{"formula": "Sn5S8Se2", "sg": "P-3m1", "case": "As substituting for S (site 3 of 4), 1 in 24", "xc": "r2SCAN+D3(BJ)", "lattice constant a [Å]": 3.713, "lattice constant c [Å]": 29.70, "mean distance from the doped site to its 3 nearest neighbours [Å]": 2.657, "change in volume per atom [%]": -0.038}
{"formula": "Pt3Mo", "sg": "P6_3/mmc", "xc": "r²SCAN", "density [g/cm³]": 18.55, "mean distance to the nearest neighbour [Å]": 2.707, "lattice constant a [Å]": 5.526, "lattice constant c [Å]": 4.613, "shortest distance from Pt to another atom [Å]": 2.688}
{"formula": "Ga3Ni12Co", "sg": "P4/mmm", "xc": "r2SCAN + SOC", "spin magnetisation [T]": 0.49}
{"formula": "Ti2ScN2", "sg": "Immm", "xc": "PBEsol+DMFT at 600 K with a fixed double counting, paramagnetic", "paramagnet's gap by DMFT [eV]": 0.0, "mass enhancement by DMFT": 1.15, "electronic heat capacity coefficient γ by DMFT, per formula unit [mJ/(mol K²)]": 7.5, "largest instantaneous local moment along one axis by DMFT [μB]": 1.51, "paramagnet's largest lasting local moment along one axis by DMFT [μB]": 0.11}
{"formula": "SrAgIO6", "sg": "P312", "xc": "HSE", "theoretical least direct gap [eV]": 1.90, "theoretical band gap with spin-orbit coupling [eV]": 1.83}
{"formula": "CuLuSrTeSe2", "sg": "Cmcm", "xc": "r2SCAN+rVV10", "band centre from the valence band top (filled shells, Te 5s) [eV]": -11.47, "electrons per atom (filled shells, Te 5p)": 4.9, "band centre from the valence band top (filled shells, Te 5p) [eV]": -2.98, "electrons per atom (filled shells, Se 4p)": 4.9, "band centre from the valence band top (filled shells, Se 4p) [eV]": -3.10}
{"formula": "AlTa2V3", "sg": "P4/mmm", "xc": "AM05", "volume [Å³ per atom]": 14.9}
{"formula": "HfO2", "sg": "Pca2_1", "case": "C_O, site 4a at 0.23 0.96 0.75, in the growth that favours it most", "xc": "r2SCAN with HSE06 band edges", "formation energy with Fermi level at valence band top (charge +4) [eV]": -6.46, "formation energy with Fermi level at valence band top (charge -1) [eV]": 7.40, "formation energy with Fermi level at valence band top (charge -2) [eV]": 10.47}
{"formula": "C32H34N2O2S2", "sg": "P-1", "xc": "HSE06+D3(BJ)", "remark": "doubtful: the cell isn't fully relaxed", "theoretical smallest direct gap [eV]": 1.621, "hole mass (harmonic mean over directions) [m_e]": 6.564}
{"formula": "ZnPd2Mg", "sg": "Fm-3m", "xc": "MS0", "remark": "doubtful: the k-mesh, or the interpolation on it, may be too coarse", "density of states within about 0.4 eV of the Fermi level [states/eV per atom]": 0.331}
{"formula": "FeCoCuF6", "sg": "P4_2nm", "xc": "r2SCAN+U", "magnetisation [T]": 0.22}
{"formula": "(1 0 0) Bi2Zn2Ba surface", "sg": "I4/mmm", "case": "10.0 Å film", "xc": "BLYP", "surface energy [J/m²]": 0.26}